First-principles data

MgAg2Zn (P4/mmm) by r²SCAN => 400–700 nm absorption cross section per volume of a sphere in water in the small-particle limit 17 μm²/μm³, 700–1350 nm absorption cross section per volume of a sphere in water in the small-particle limit 2.4 μm²/μm³
Rb4AuCl3 (Cmmm) by GGA-PBEsol => lowest zone-center optical phonon frequency (negative if imaginary) 31.20 1/cm, ⟨ε∞⟩ 2.728, directionally averaged long-wavelength refractive index 1.652